First-principles data

Crystal & Symmetry & System & Method & Remark & Formation enthalpy [eV atom⁻¹] \\
\hline
AgCuZnSnTe4 & #82 & - & r²SCAN+rVV10 & - & -0.24 \\
Sc3TaO7 & C2221 & - & DFT-r2SCAN & - & -3.56 \\
CrMnAs2 & #31 & - & DFT (LDA) & doubtful: it includes the strain energy of another functional's geometry & -0.23 \\
Zr5BrCl3 & #156 & - & DFT-r2SCAN & - & -1.25 \\
ScAl6GaAs8 & P3m1 & - & DFT-HSE06 & - & -0.65 \\
HfMnSi & #62 & - & DFT-r2SCAN & - & -0.72 \\
Sc3CrO6 & #148 & - & HSE06+D3 & - & -3.47 \\
La2AgAu & #31 & - & SCAN & doubtful: it includes the strain energy of another functional's geometry & -0.71 \\
CsGdSeS & #186 & - & r²SCAN+rVV10 & - & -2.07 \\
Fe2Co & #164 & - & DFT-r2SCAN & - & -0.16 \\
YCrO3 & Pnma & - & r²SCAN+U & - & -3.23 \\
KNa3Np2S6 & C2/m & - & DFT-r2SCAN & - & -1.69 \\
Ta3CSe3 & R-3 & sheet, 1 layer & r²SCAN+D3(BJ) & - & -0.74 \\
TiTa7Fe4Ir6Sn8 & P-4m2 & - & DFT-PBEsol & - & -0.39 \\
VFeAs2 & #26 & - & DFT-HSE06 & - & -0.37 \\
Sr2Pt4ZnGa3 & #115 & - & DFT-r2SCAN & - & -0.90 \\
PtTe & #164 & - & r²SCAN+D4 & - & -0.36 \\
La4O & #221 & - & DFT-r2SCAN & - & -1.23 \\
Sc4AgAu5 & P4/mmm & - & DFT-r2SCAN & - & -0.74 \\
LiBaSrCuO4 & #47 & - & r²SCAN+rVV10 & - & -2.13 \\
V2Mn3CoGa2 & R3m & - & MACE-MPA-0 (machine-learned potential) & - & -0.28 \\
VO(H2PO2)2·H2O & #15 & - & r²SCAN+U+rVV10 & - & -1.38 \\
V0.5Nb0.5Si2 & #180 & random solid solution & DFT-r2SCAN & - & -0.47 \\
Ba3O2Cl & C2/m & - & DFT-r2SCAN & - & -2.56 \\